First-principles data

Formula	Space group	Case	Functional	Remark	Result
α-Si3N4	P31c	Al on Si's site, site 6c at 0.09 0.83 0.29	DD-RSH-CAM	further charges may be stable	emission width at 300 K (electron capture at charge 0) 0.73 eV
m-ZrO₂	-	substitutional B impurity at the Zr site (B_Zr)	r2SCAN with HSE06 band edges	-	emission width at 300 K (electron capture at charge 0) 0.72 eV
cubic TiSiO₄	F4̄3m	substitutional Al impurity at the Ti site (Al_Ti)	r2SCAN with HSE06 band edges	further charges may be stable	emission width at 300 K (electron capture at charge 0) 0.81 eV
KTP-type RbTiO(PO₄)	-	interstitial H (Hᵢ)	r2SCAN with HSE06 band edges	-	emission width at 300 K (hole capture at charge 0) 0.56 eV
monoclinic Bi₃In₅S₁₂	C2/m	S antisite on the In site (S_In), site 2a at 0 0 0	r2SCAN with HSE06 band edges	-	emission width at 300 K (electron capture at charge 0) 0.30 eV
tetragonal ordered Zr₀.₇₅Ti₀.₂₅O₂	I4̄2m	vacancy on the O sublattice (V_O), site 8i at 0.21 0.21 0.16	r2SCAN with HSE06 band edges	further charges may be stable	emission width at 300 K (hole capture at charge 0) 0.61 eV
BaGeSiS4	P21/m	Pm on Ge's site	r2SCAN+rVV10 with HSE06 band edges	-	emission width at 300 K (hole capture at charge 0) 0.52 eV
orthorhombic PtOF₂	Pca2₁	substitutional Cl impurity at the O site (Cl_O)	r2SCAN+rVV10 with HSE06 band edges	further charges may be stable	emission width at 300 K (hole capture at charge 0) 0.27 eV
triclinic BiZn₂VO₆	P1̄	substitutional Cr impurity at the Zn site (Cr_Zn), site 2i at 0.28 0.39 0.67	r2SCAN with HSE06 band edges	-	emission width at 300 K (hole capture at charge +1) 0.67 eV
reidite (ZrSiO₄)	I4₁/a	substitutional Nb impurity at the Zr site (Nb_Zr)	r2SCAN with HSE06 band edges	-	emission width at 300 K (hole capture at charge 0) 0.64 eV
defect chalcopyrite ZnGa2Te4	I-4	Te vacancy	r2SCAN+rVV10 with HSE06 band edges	-	emission width at 300 K (electron capture at charge +2) 0.43 eV
Ba2GeO4	P21/c	K on Ba's site, site 4e at 0.32 0.66 0.58	r2SCAN with HSE06 band edges	-	emission width at 300 K (electron capture at charge 0) 0.72 eV
triclinic Sb₂S₃	P1̄	substitutional Al impurity at the Sb site (Al_Sb), site 2i at 0.42 0.7 0.66	r2SCAN+rVV10 with HSE06 band edges	further charges may be stable	emission width at 300 K (hole capture at charge -1) 0.47 eV
tetragonal Li₂CaGeO₄	I4̄2m	substitutional N impurity at the O site (N_O)	r2SCAN with HSE06 band edges	-	emission width at 300 K (electron capture at charge 0) 0.68 eV
NaErS2	R-3m	S vacancy	r2SCAN with HSE06 band edges	further charges may be stable	emission width at 300 K (hole capture at charge +1) 0.50 eV
Rb2TbYO4	P-3m1	Zr on Tb's site	r2SCAN with HSE06 band edges	further charges may be stable	emission width at 300 K (hole capture at charge 0) 0.64 eV
monoclinic Sr₂Si₂Se₅	P2₁/c	substitutional N impurity at the Se site (N_Se), site 4e at 0.09 0.08 0.94	r2SCAN+rVV10 with HSE06 band edges	further charges may be stable	emission width at 300 K (electron capture at charge 0) 0.44 eV
wolframite-type ScNbO4	P2/c	interstitial H	hybrid DFT (HSE06)	further charges may be stable	emission width at 300 K (hole capture at charge 0) 0.72 eV
Y6MoO12	R-3	interstitial H	r2SCAN with HSE06 band edges	further charges may be stable	emission width at 300 K (hole capture at charge 0) 0.63 eV
hexagonal KMgP₃O₉	P6̄c2	vacancy on the K sublattice (V_K)	r2SCAN with HSE06 band edges	further charges may be stable	emission width at 300 K (electron capture at charge 0) 0.88 eV
tetragonal ZnBr₂	I4₁/acd	substitutional Mn impurity at the Zn site (Mn_Zn)	r2SCAN+rVV10 with HSE06 band edges	further charges may be stable	emission width at 300 K (electron capture at charge +1) 0.36 eV
AgK2SbS4	Pnn2, no. 34	samarium incorporated on the silver sublattice, Wyckoff site 2a, x = 0, y = 0, z = 0.51	r2SCAN+rVV10 with HSE06 band edges	further charges may be stable	emission width at 300 K (electron capture at charge +1) 0.46 eV
PKU-5 (Al4B6O15)	-	N on O's site, site 9b at 0.15 0.12 0.86	r2SCAN with HSE06 band edges	further charges may be stable	emission width at 300 K (electron capture at charge 0) 0.95 eV
monoclinic Ba₄Ga₂O₇	P2₁/c	vacancy on the O sublattice (V_O), site 4e at 0.01 0.66 0.18	r2SCAN with HSE06 band edges	further charges may be stable	emission width at 300 K (hole capture at charge 0) 0.65 eV